Computed values

compound, symmetry, functional, result
trigonal MnCrTe2, P-3m1, SevenNet-l3i5 (machine-learned potential), cell volume V 90.55 Å³; number of atoms in the cell 4
orthorhombic CuAg2PS4, Ama2, PBEsol, volume of the unit cell 614.1 Å³; number of formula units Z 4
monoclinic C18H14Cl2N2Pd, C2/c, r²SCAN+rVV10, cell volume V 1538 Å³; number of formula units Z 4
trigonal Al3As2Sb, P3m1, PET-MAD-S 1.6 (machine-learned potential), conventional cell volume (Z = 1) 150.3 Å³